Simulation summary

According to PBEsol, Zr3TiSi4 (space group Cm) (remark: doubtful: it relaxed to a cell whose proportions differ from the given one's by over 8%) has a volume of the unit cell (16 atoms) of 266.2 Å³.
According to r²SCAN, ZrMnAs (space group I4/mmm) has a unit cell volume (Z = 4) of 204.0 Å³.
At the PBEsol level, PaGeSb (space group P4/nmm) shows a unit cell volume of 143.2 Å³, a number of formula units Z of 2 and a volume per atom of 23.87 Å³.
According to r2SCAN+rVV10, LiIrIn2 (space group Fm-3m, #225) has a unit-cell volume of 268.8 Å³ and a number of formula units Z of 4.
At the PBEsol level, GeSi4C4Sn (space group I-4, #82) shows a unit cell volume of 261.2 Å³ and a number of formula units Z of 2.
According to PET-OMAD-S (machine-learned potential), Al2Ga4P5As (space group P1) has a cell volume of 247.5 Å³, a number of formula units Z of 1 and a volume per atom of 20.62 Å³.
According to PBEsol, Sc2NO (space group R-3m, #166) has a volume of the unit cell (hexagonal axes, 12 atoms) of 131.2 Å³.
According to PET-OMAD-S (machine-learned potential), WAl4 (space group Cm) has a volume of the unit cell of 474.6 Å³, a number of atoms in the cell of 30 and a volume per atom of 15.82 Å³.
According to revPBE, Ru2Cu (space group P4/mmm) has a cell volume V of 47.70 Å³, a number of formula units Z of 1 and a volume per atom of 15.90 Å³.
At the PBE level, ordered Zr0.5Ti0.5N (space group P-6m2, #187) shows a volume of the conventional unit cell of 44.66 Å³ and a number of atoms in the cell of 4.
At the r2SCAN+rVV10 level, BaSi3P2S4 (space group P2_1, #4) shows a unit-cell volume (20 atoms) of 444.4 Å³ and a volume per atom of 22.22 Å³.
According to PET-OMat-S (machine-learned potential), InAl2N2As (space group I-4m2) has a volume of the unit cell (12 atoms) of 191.8 Å³ and a volume per atom of 15.99 Å³.